DFT results

Task: estimate the r2SCAN+rVV10 result for WB(001) grown on Ba3Nb2O8(0001) (remark: this method failed a lab check: work of separation).
Answer: work of interfacial separation 0.38 J m-2

Q: What does r2SCAN+rVV10 give for Fm-3m NaBr(110) on I-42d CdGeAs2(110), fit 2?
A: The work of interfacial separation is 0.477 J m-2, the minimum interfacial distance is 2.80 Å and the dipole potential step across the interface is -0.965 eV.

Task: estimate the r2SCAN+rVV10 result for IrSi(010) grown on NbBO4(100) (remark: this method failed a lab check: work of separation).
Answer: work of interfacial separation 1.73 J m-2

Task: estimate the r2SCAN+rVV10 result for Ba2ZrO4(001) grown on SnO2(110).
Answer: work of interfacial separation 1.04 J m-2, minimum interfacial distance 1.95 Å and dipole potential step across the interface -2.57 eV

Task: estimate the r2SCAN+rVV10 result for P-3m1 Rb2PtC2(10-10) on C2/c BiVO4(010).
Answer: work of interfacial separation 0.519 J m-2, minimum interfacial distance 2.83 Å and dipole potential step across the interface -3.16 eV

Task: estimate the r2SCAN+rVV10 result for Ti2N(210) grown on MgAs4(100) (remark: this method failed a lab check: work of separation).
Answer: work of interfacial separation 2.54 J m-2

Q: What does r2SCAN+rVV10 give for Co2Si(100) grown on MgS(100), coincidence cell 2 (remark: this method failed a lab check: work of separation)?
A: The work of interfacial separation is 1.99 J m-2.

Q: What does r2SCAN+rVV10 give for tetragonal GeO2(100) grown on Sr2ZnN2(001)?
A: The work of interfacial separation is 0.884 J m-2, the minimum interfacial distance is 2.57 Å and the dipole potential step across the interface is 3.37 eV.